Calculated properties

crystal & space group & functional & result \\
\hline
Ca$_2$GeN$_4$Si & Pbca & DFT (r2SCAN) & magnetic moment per formula unit 0.00 μB \\
Rb$_3$AgO (rubidium silver oxide) & Pm$\bar{3}$m & DFT (r2SCAN) & magnetic moment 0.00 μB/formula unit \\